Crystal; Space group; Method; Incompressibility [GPa]
RhSi2; Fm-3m; r2SCAN; 173
monoclinic WON; P2₁/c; r2SCAN; 251
cubic Be₂C (diberyllium carbide); Fm3̄m; r2SCAN; 207
Ta2Te3; P21/m; r2SCAN+rVV10; 39
Cu5Pd; P4/mmm; PBEsol; 174
L12 Cu₃Ag; Pm3̄m; r2SCAN; 142
orthorhombic Mg₂SnSe₄; Cmc2₁; MACE-MPA-0 (machine-learned potential); 36
In3AsP2; Cc; r2SCAN+rVV10; 67
rhombohedral BeZr₆Cl₁₂; R3̄; r2SCAN; 23
orthorhombic NaUO₃ (sodium uranate(V)); Pnma; r2SCAN+U; 92
tetragonal BaNiPdGe₂; I4̄m2; r2SCAN; 55
monoclinic Sr₃Zn₂P₄; C2/m; MACE-MPA-0 (machine-learned potential); 52
tetragonal TiTaNb; I4mm; PBEsol; 158
tetragonal LaGeSi; I4̄m2; r2SCAN; 73
tetragonal Sr₂Pd₄ZnAs₃; P4̄m2; r2SCAN; 94
LaMg2GaSi; I4mm; r2SCAN; 64
Al5Ge; Cmmm; PBEsol; 78
NaLiMo2O4; C2/m; r2SCAN+U; 105
monoclinic ZnSeO₄·H₂O; C2/c; r2SCAN; 54
trigonal SrRhRuO₆; P312; r2SCAN; 101
tetragonal Li₄CuAgGe₂; I4̄2d; r2SCAN+rVV10; 65
orthorhombic BaBi₂O₅; Cmcm; r2SCAN; 99
Hf3Ru4Al; Pmmm; MACE-MPA-0 (machine-learned potential); 212
orthorhombic CuPdSbSe₃; P2₁2₁2₁; r2SCAN; 41